Simulation summary

| formula | functional | bulk modulus B_0 [GPa] | experiment |
|---|---|---|---|
| skutterudite Ru₄LaSb₁₂ | r²SCAN | 104 | bulk modulus 98 GPa (filled skutterudite) |